{"formula": "Sr2CoO2Cl2", "sg": "#139", "xc": "r2SCAN+U", "elastic constant (C11) [GPa]": 148, "elastic constant (C12) [GPa]": 77.0, "elastic constant (C13) [GPa]": 31.5, "elastic constant (C33) [GPa]": 71.3, "elastic constant (C44) [GPa]": 30.4, "elastic constant (C66) [GPa]": 73.5}
{"formula": "Ti3Nb2Mo2", "sg": "#12", "xc": "r²SCAN", "elastic constant (C46) [GPa]": -24.8}
{"formula": "Zn2GaTaN4", "sg": "#31", "xc": "r²SCAN", "elastic constant (C11) [GPa]": 295, "elastic constant (C12) [GPa]": 129, "elastic constant (C13) [GPa]": 116, "elastic constant (C22) [GPa]": 268, "elastic constant (C23) [GPa]": 112, "elastic constant (C33) [GPa]": 279}
{"formula": "C9H11NOS", "sg": "P-1", "xc": "r2SCAN+rVV10", "elastic constant (C44) [GPa]": 6.6, "elastic constant (C55) [GPa]": 9.5, "elastic constant (C66) [GPa]": 5.4, "elastic constant (C14) [GPa]": -0.1, "elastic constant (C15) [GPa]": -0.7, "elastic constant (C16) [GPa]": 2.6}
{"formula": "BaCr2S4", "sg": "#59", "xc": "r²SCAN", "elastic constant (C11) [GPa]": 115, "elastic constant (C12) [GPa]": 30.6, "elastic constant (C13) [GPa]": 39.6, "elastic constant (C22) [GPa]": 118, "elastic constant (C23) [GPa]": 32.8, "elastic constant (C33) [GPa]": 118}
{"formula": "RhCuZn2", "sg": "#123", "xc": "r²SCAN", "elastic constant (C11) [GPa]": 235, "elastic constant (C12) [GPa]": 118, "elastic constant (C13) [GPa]": 146, "elastic constant (C33) [GPa]": 213, "elastic constant (C44) [GPa]": 107, "elastic constant (C66) [GPa]": 87.2}
{"formula": "DyZnAl", "sg": "P63/mmc", "xc": "r²SCAN", "elastic constant (C11) [GPa]": 175, "elastic constant (C12) [GPa]": 39.1, "elastic constant (C13) [GPa]": 47.7, "elastic constant (C33) [GPa]": 97.4, "elastic constant (C44) [GPa]": 69.8}
{"formula": "Ba3TiMo2O9", "sg": "#5", "xc": "r2SCAN+U", "elastic constant (C11) [GPa]": 309, "elastic constant (C12) [GPa]": 101, "elastic constant (C13) [GPa]": 107, "elastic constant (C22) [GPa]": 293, "elastic constant (C23) [GPa]": 104, "elastic constant (C33) [GPa]": 301}
{"formula": "MnPd5In4", "sg": "#123", "xc": "r²SCAN", "elastic constant (C11) [GPa]": 152, "elastic constant (C12) [GPa]": 126, "elastic constant (C13) [GPa]": 125, "elastic constant (C33) [GPa]": 156, "elastic constant (C44) [GPa]": 61.8, "elastic constant (C66) [GPa]": 64.7}
{"formula": "Sc3Se2", "sg": "#62", "xc": "r²SCAN", "elastic constant (C44) [GPa]": 74.5, "elastic constant (C55) [GPa]": 51.6, "elastic constant (C66) [GPa]": 68.9}
{"formula": "Sr2Pd2Pt", "sg": "#71", "xc": "r²SCAN", "elastic constant (C11) [GPa]": 149, "elastic constant (C12) [GPa]": 76.2, "elastic constant (C13) [GPa]": 34.1, "elastic constant (C22) [GPa]": 133, "elastic constant (C23) [GPa]": 42.2, "elastic constant (C33) [GPa]": 109}
{"formula": "ordered Ba0.25Sr0.75Cu", "sg": "#156", "xc": "r2SCAN+rVV10", "elastic constant (C11) [GPa]": 52.6, "elastic constant (C12) [GPa]": 21.4, "elastic constant (C13) [GPa]": 11.1, "elastic constant (C33) [GPa]": 34.0, "elastic constant (C44) [GPa]": 5.4}
{"formula": "C10H17Br2N3", "sg": "P21", "xc": "r2SCAN+rVV10", "elastic constant (C11) [GPa]": 31.6, "elastic constant (C12) [GPa]": 7.6, "elastic constant (C13) [GPa]": 6.6, "elastic constant (C22) [GPa]": 20.6, "elastic constant (C23) [GPa]": 7.5, "elastic constant (C33) [GPa]": 20.8}
{"formula": "Mg2Zn11", "sg": "#200", "xc": "r²SCAN", "elastic constant (C11) [GPa]": 152, "elastic constant (C12) [GPa]": 49.0, "elastic constant (C44) [GPa]": 43.2}
{"formula": "UH8C14O6", "sg": "C2/m", "xc": "r2SCAN+rVV10", "remark": "elastically unstable", "elastic constant (C44) [GPa]": -2.6, "elastic constant (C55) [GPa]": 11.1, "elastic constant (C66) [GPa]": 2.5, "elastic constant (C15) [GPa]": -5.4, "elastic constant (C25) [GPa]": -12.4, "elastic constant (C35) [GPa]": -7.4}
{"formula": "ZnSb2F12", "sg": "P-1", "xc": "r2SCAN+rVV10", "elastic constant (C45) [GPa]": 0.1, "elastic constant (C46) [GPa]": -0.8, "elastic constant (C56) [GPa]": -4.6}
{"formula": "Y12Co5Sb", "sg": "Immm", "xc": "r²SCAN", "elastic constant (C11) [GPa]": 102, "elastic constant (C12) [GPa]": 28.6, "elastic constant (C13) [GPa]": 40.9, "elastic constant (C22) [GPa]": 96.8, "elastic constant (C23) [GPa]": 34.7, "elastic constant (C33) [GPa]": 104}
{"formula": "NaGdSe2", "sg": "#166", "xc": "r2SCAN+rVV10", "elastic constant (C11) [GPa]": 95.9, "elastic constant (C12) [GPa]": 25.0, "elastic constant (C13) [GPa]": 23.6, "elastic constant (C33) [GPa]": 60.3, "elastic constant (C44) [GPa]": 25.9, "elastic constant (C14) [GPa]": 6.2}
{"formula": "Ti2C", "sg": "R-3m", "xc": "r²SCAN", "elastic constant (C11) [GPa]": 331, "elastic constant (C12) [GPa]": 88.0, "elastic constant (C13) [GPa]": 60.0, "elastic constant (C33) [GPa]": 232, "elastic constant (C44) [GPa]": 40.9, "elastic constant (C14) [GPa]": -34.9}
{"formula": "La2Ni2Au", "sg": "Cmmm", "xc": "r²SCAN", "elastic constant (C44) [GPa]": 17.3, "elastic constant (C55) [GPa]": 19.5, "elastic constant (C66) [GPa]": 16.8}
{"formula": "Ta5Sn", "sg": "#65", "xc": "r²SCAN", "elastic constant (C44) [GPa]": 115, "elastic constant (C55) [GPa]": 106, "elastic constant (C66) [GPa]": 37.2}
{"formula": "CaYGa3", "sg": "Cmcm", "xc": "r²SCAN", "elastic constant (C44) [GPa]": 52.5, "elastic constant (C55) [GPa]": 50.1, "elastic constant (C66) [GPa]": 38.2}
{"formula": "Ho2Cr2C3", "sg": "#12", "xc": "r²SCAN", "elastic constant (C46) [GPa]": 18.9}
{"formula": "MgCd2Se3", "sg": "#44", "xc": "r2SCAN+rVV10", "elastic constant (C11) [GPa]": 78.6, "elastic constant (C12) [GPa]": 33.0, "elastic constant (C13) [GPa]": 47.2, "elastic constant (C22) [GPa]": 78.0, "elastic constant (C23) [GPa]": 46.8, "elastic constant (C33) [GPa]": 63.5}